DFT results

compound; symmetry; case; method; remark; E_f [eV per atom]; measured
MgPt2Al; P4/mmm; -; hybrid DFT (HSE06); doubtful: it includes the strain energy of another functional's geometry; -1.13; -
CaTeF6; C2/m; -; DFT (r2SCAN); -; -2.88; -
ScCu6Si2; P4/mmm; -; DFT (r2SCAN); -; -0.26; -
HfZr3Nb8; R3m; -; DFT (r2SCAN); -; 0.06; -
YCoSb2; P4/nmm; -; DFT (r2SCAN); -; -0.64; -
Mg2Sn7Te10; P4/mmm; -; r2SCAN+rVV10; -; -0.36; -
Cd2Zn3S3Te2; Cm; -; DFT (PBEsol); -; -0.56; -
Ca2LaNaSe4; Cmmm; -; r2SCAN+D3(BJ); doubtful: it includes the strain energy of another functional's geometry; -2.18; -
ScTiFeCo; F-43m; -; DFT (r2SCAN); -; -0.17; -
FeB-type HfB; Pnma; -; DFT (LDA); -; -0.77; HfB (phase not stated): formation enthalpy = -47 kcal/mol (298 K)
Hf4FeZn; P4/mcc; -; DFT (r2SCAN); -; -0.08; -
Na2FeSn(PO4)3; C2; -; r2SCAN+U; -; -2.36; -
Y2Mo0.75Ti1.25O7; I41/a; random alloy; r2SCAN+U; -; -3.40; -
LaMnSbO6; P312; -; r2SCAN+U; -; -2.44; -
BaAg2VS4; I222; -; DFT (r2SCAN); doubtful: it includes the strain energy of another functional's geometry; -1.06; -
Ta3CrC4; R-3m; -; DFT (r2SCAN); -; -0.49; -
ZrZn5; P6/mmm; -; DFT (r2SCAN); -; -0.19; -
CuNi2CrO6; I41/amd; -; r2SCAN+U; -; -1.24; -
BaSrHfS4; P21/m; -; DFT (PBEsol); -; -1.88; -
BiInTe; P-3m1; -; optB86b-vdW; -; -0.16; -
Zn2GeSiN4; P21; -; hybrid DFT (HSE06); -; -0.56; -
Tm2CdS4; Fd-3m; -; r2SCANh; -; -2.00; -
Na2AgCr2O8; P-1; -; hybrid DFT (HSE06); -; -1.38; -
Sc3Ge7; Cmmm; -; DFT (r2SCAN); -; -0.45; -